DFT results

Compound & Symmetry & System & Functional & Remark & Result \\
\hline
Ti4SnS8 & R-3m & - & r²SCAN & metallic, and in good metals electrons carry most of the heat & bulk over shear modulus 1.22; longitudinal sound speed 5.05 km/s; transverse sound speed 3.16 km/s; mean sound speed 3.48 km/s; Debye temperature 374 K; minimum lattice thermal conductivity 0.82 W/(m K) \\
RbS$_{5}$SiTa & P$\bar{1}$, No. 2 & - & r2SCAN+rVV10 & - & hole mass (at 12° from [11−1]) 0.89 m_e; hole mass (at 5° from [1−11]) 1.3 m_e; hole mass (at 20° from [1−1−1]) 3.0 m_e \\
Ga$_{9}$LaRh$_{2}$ & P6/mmm, No. 191 & - & r²SCAN & - & absorption of a small sphere in water (400 to 700 nm) 10 μm²/μm³; absorption of a small sphere in water (700 to 1350 nm) 2.4 μm²/μm³ \\
B$_{2}$O$_{5}$Ra$_{2}$ & P$\bar{1}$, No. 2 & - & r²SCAN & - & bulk over shear modulus 2.98; longitudinal sound speed 3.43 km/s; transverse sound speed 1.65 km/s; mean sound speed 1.86 km/s; Debye temperature 217 K; minimum lattice thermal conductivity 0.57 W/(m K) \\
AcNa$_{3}$O$_{12}$Os$_{2}$Si$_{2}$ & Pn$\bar{3}$, No. 201 & - & HSE06 & - & largest atomic moment 1.35 μB; magnetisation 0.00 T; lead of parallel spins over the best other order -65 meV per magnetic atom \\
LiO$_{4}$PZn & R3, No. 146 & - & r²SCAN & - & hole mass (in the ab plane) 9.3 m_e; hole mass (along c) 22 m_e \\
Cl$_{8}$Cu$_{2}$NaZr & P$\bar{1}$, No. 2 & - & r2SCAN+rVV10 & - & electron density of states mass 2.7 m_e; effective density of conduction states at 300 K 1.1e+20 per cm³; distance to the next conduction band of its spin 2.04 eV; distance to the conduction bottom of the other spin 2.01 eV; hole mass 7.8 m_e; hole density of states mass 4.4 m_e \\
C$_{7}$H$_{9}$FO$_{2}$ & C2/c, No. 15 & - & r2SCAN+rVV10 & - & electrons per atom (filled shells, F 2p) 5.2; band centre from the valence band top (filled shells, F 2p) -5.04 eV \\
Se$_{5}$Te & C2, No. 5 & free carriers (electrons) & r2SCAN with spin–orbit coupling & The undoped crystal's own electrons and holes change the coefficient by 10 μV/K or more up to 10¹⁸ per cm³ at 900 K, and the second set's often at heavier doping and lower temperature too. Those values hang on the gap, and on giving electrons and holes the same relaxation time. r2SCAN usually makes a gap too narrow. HSE06 gives these bands a gap of 1.30 eV & highest power factor over relaxation time (with a coefficient of at least 100 microvolt per K, 300 K) 3.7 ×10¹⁰ W/(m K² s); highest power factor over relaxation time (with a coefficient of at least 100 microvolt per K, 600 K) 26 ×10¹⁰ W/(m K² s) \\
BaPoS3 & Pnma & - & r2SCAN+rVV10 & - & electrons per atom (filled shells, Ba 5p) 6.0; band centre from the valence band top (filled shells, Ba 5p) -12.17 eV; electrons per atom (filled shells, Po 6p) 3.0; electrons per atom (filled shells, S 3p) 4.9; band centre from the valence band top (filled shells, S 3p) -1.63 eV \\
I41md NbP(103) on P4/mmm MnAl(001) & - & - & r2SCAN+rVV10 & - & work of separation 3.38 J/m²; shortest distance across 2.30 Å; contact potential 1.16 eV \\
GaMnRu$_{2}$ & P4/mmm, No. 123 & - & r2SCAN with spin–orbit coupling & - & orbital moments (spins along a, Ru) 0.029 μB \\
olivine-type CaGaO$_{4}$Y & - & hole transport & r2SCAN with spin–orbit coupling & - & Seebeck coefficient at 600 K (doping 1e+18 per cm³) 790 μV/K; Seebeck coefficient at 600 K (doping 1e+19 per cm³) 592 μV/K; Seebeck coefficient at 600 K (doping 1e+20 per cm³) 393 μV/K; Seebeck coefficient at 600 K (doping 1e+21 per cm³) 196 μV/K \\
CoNiS$_{4}$ & P2/m, No. 10 & - & r2SCAN+rVV10 & - & quadrupole coupling size (Co) 27.5 MHz; highest NQR line (Co) 5.88 MHz \\
C$_{6}$H$_{4}$O$_{2}$NI & P2$_{1}$, No. 4 & - & r2SCAN+rVV10 shifted to the HSE06 gap & - & refractive index at 589 nm (at 25° from c) 1.81; refractive index at 589 nm (along b) 1.95; refractive index at 589 nm (at 40° from a) 2.16 \\
Ho$_{2}$O$_{3}$(100)/triclinic HfZrO$_{4}$(001) [baddeleyite (001)] & - & - & r2SCAN+rVV10 & - & work of separation 1.90 J/m²; shortest distance across 1.95 Å; interface dipole -0.05 eV \\
CrO$_{4}$Ti & P2$_{1}$/c, No. 14 & - & r²SCAN & - & bulk modulus 247 GPa \\
Cd4As2IBr & I-42m & - & r2SCAN+rVV10 & - & volume 31.7 Å³ per atom \\
BFe$_{3}$Mn$_{3}$Si$_{2}$ & P$\bar{6}$2m, No. 189 & - & r²SCAN & - & volume 11.4 Å³ per atom \\
WSi$_{2}$/ZnSe(110) & - & - & r2SCAN with HSE06 band edges & this method failed a lab check: a barrier's change between two contacts on one III–V crystal; this method failed a lab check: a barrier's change between two nitrides or other such compounds on Si or Ge & electron barrier 0.94 eV; hole barrier 1.35 eV \\
RbTl2MoF6 & P21/c & - & r2SCAN+U & - & mean Bader charge (Rb) 0.91 e; mean Bader charge (Tl) 0.87 e; mean Bader charge (Mo) 2.15 e; mean Bader charge (F) -0.80 e \\
GeO$_{6}$Sc$_{2}$Zn & R3, No. 146 & - & r²SCAN & - & largest longitudinal e 2.98 C/m²; largest longitudinal d 12.9 pC/N; largest shear d 11.1 pC/N; size of hydrostatic d 16.9 pC/N; largest longitudinal g 49.6 mV m/N; largest thickness coupling k2 16.8 % \\
Mg$_{2}$Ru$_{3}$Ta$_{2}$W$_{4}$ & I4/mmm, No. 139 & - & r²SCAN & - & bulk modulus 158 GPa \\
CoK$_{16}$Mo$_{7}$O$_{32}$ & Pm, No. 6 & - & r2SCAN+U & - & energy of formation -2.04 eV per atom \\